First-principles data

Within r2SCAN, Co1 Hf1 Ni1 Zr1 (F-43m, no. 216) is found to have a volume of the unit cell (Z = 4) of 258.1 Å³ and a volume per atom of 16.13 Å³. In1 N2 Sc1 (P-3m1, no. 164) was studied in PBE, where its volume of the unit cell equals 146.2 Å³ and its number of formula units Z equals 3. hexagonal close-packed Re was studied in LDA, where its volume of the unit cell (2 atoms) equals 28.67 Å³. Within HSE06, Bi1 Cu1 Te2 (P-3m1, no. 164) is found to have a volume of the unit cell of 238.4 Å³ and a number of formula units Z of 2. Within r2SCAN, P4 Si1 Sn1 Zn2 (I-4, no. 82) is found to have a volume of the unit cell of 331.2 Å³ and a number of formula units Z of 2. Within PBE, Cl5 Cs1 Tl4 (P4/m, no. 83) is found to have a volume of the unit cell of 316.3 Å³ and a number of formula units Z of 1. Within PBEsol, Al2 Ga1 Ta1 (I4/mmm, no. 139) is found to have a volume of the unit cell of 124.2 Å³ and a number of formula units Z of 2. Ca1 Ge2 La2 Pt1 (P2_1/m, no. 11) was studied in r2SCAN, where its volume of the unit cell (Z = 4) equals 634.1 Å³. Ag1 Er1 Te2 (P-42_1m, no. 113) was studied in PBEsol, where its volume of the unit cell (Z = 2) equals 226.2 Å³. Within r2SCAN, Ag16 Ca1 Ge8 Mg7 O32 (I-4, no. 82) is found to have a volume of the unit cell (128 atoms) of 1783 Å³. Zr4Co5RhNi6 (Fmmm) was studied in PBEsol, where its volume of the unit cell equals 816.0 Å³, its number of atoms in the cell equals 64 and its volume per atom equals 12.75 Å³. Within r2SCAN+rVV10, Al1 La2 Zn5 (Amm2, no. 38) is found to have a volume of the unit cell of 321.6 Å³ and a number of formula units Z of 2. Within SevenNet-0 (machine-learned potential), TaW2MoP4 (C2) is found to have a volume of the unit cell (Z = 2) of 237.9 Å³. Al8 Ta1 Ti3 (Cm, no. 8) was studied in PET-OMAD-S (machine-learned potential), where its volume of the unit cell (Z = 2) equals 374.3 Å³. Within GFN1-xTB (tight binding), GeSi7 (P-4m2) is found to have a volume of the unit cell (8 atoms) of 178.0 Å³. Be1 O2 Rb2 (Ibam, no. 72) was studied in SevenNet-0 (machine-learned potential), where its volume of the unit cell (Z = 4) equals 354.2 Å³. ordered GaP0.75As0.25 (R3m, no. 160) was studied in LDA, where its volume of the unit cell (hexagonal axes, 24 atoms) equals 485.3 Å³ and its volume per atom equals 20.22 Å³. Br2 Zn1 (P-3m1, no. 164) was studied in r2SCAN+rVV10, where its volume of the unit cell (Z = 1) equals 75.03 Å³ and its volume per atom equals 25.01 Å³. Within r2SCAN+SOC, Ga1 Hf2 N1 (Cm, no. 8) is found to have a volume of the unit cell of 123.2 Å³ and a number of formula units Z of 2. Within BEEF-vdW, As1 I3 (R-3, no. 148) is found to have a volume of the unit cell (hexagonal axes) of 1161 Å³ and a number of formula units Z of 6. Cu2 Pt1 Si3 (P6_3/mmc, no. 194) was studied in r2SCAN, where its volume of the unit cell equals 167.3 Å³ and its number of formula units Z equals 2. C1 Lu2 Pt1 (Cmcm, no. 63) was studied in r2SCAN+rVV10, where its volume of the unit cell (16 atoms) equals 278.7 Å³. Cu47 Rh1 Sn16 (Cm, no. 8) was studied in r2SCAN, where its volume of the unit cell (Z = 2) equals 1801 Å³ and its volume per atom equals 14.07 Å³. Within PBE, Be4 Mn1 Zn1 (F-43m, no. 216) is found to have a volume of the unit cell of 228.0 Å³ and a number of formula units Z of 4. Within HSE06, Cs2PbClI5 (I4mm) is found to have a volume of the unit cell of 839.9 Å³, a number of atoms in the cell of 18 and a volume per atom of 46.66 Å³. CrB-type NbB (Cmcm, no. 63) was studied in PBEsol, where its volume of the unit cell equals 89.77 Å³, its number of formula units Z equals 4 and its volume per atom equals 11.22 Å³. Within PBEsol, wurtzite ZnTe (P6_3mc, no. 186) is found to have a volume of the unit cell (4 atoms) of 111.8 Å³ and a volume per atom of 27.96 Å³. Na2VTeO6 (R3) was studied in PBE+U, where its volume of the unit cell (hexagonal axes) equals 387.3 Å³, its number of atoms in the cell equals 30 and its volume per atom equals 12.91 Å³. KNaMnO3 (Cmcm) was studied in PBE+U, where its volume of the unit cell (Z = 4) equals 345.8 Å³. Within optB86b-vdW, AlB2-type VB2 is found to have a volume of the unit cell of 23.40 Å³ and a number of atoms in the cell of 3. Within PET-OMat-S (machine-learned potential), Hg3 Pt2 Se2 Te3 (C2/m, no. 12) is found to have a volume of the unit cell (Z = 2) of 505.4 Å³. Within r2SCAN, In2 Na2 S3 Se1 (C2, no. 5) is found to have a volume of the unit cell of 438.4 Å³ and a number of formula units Z of 2.